Computed values

Crystal  Space group  Functional  Result
Ni6Ga2B  Fm-3m  r²SCAN  average net Bader charge per Ni atom -0.13 e; average net Bader charge per Ga atom 0.48 e; average net Bader charge per B atom -0.17 e
LaRuRhP2  I-4m2, #119  r²SCAN  average net Bader charge per La atom 1.57 e; average net Bader charge per Ru atom -0.12 e; average net Bader charge per Rh atom -0.32 e; average net Bader charge per P atom -0.57 e